DFT results

r²SCAN run on SrYB12 (strontium yttrium boride) (Fm-3m) finished: reflectivity at 450 nm = 27 %, reflectivity at 550 nm = 20 %, reflectivity at 633 nm = 13 %, reflectivity at 650 nm = 11 %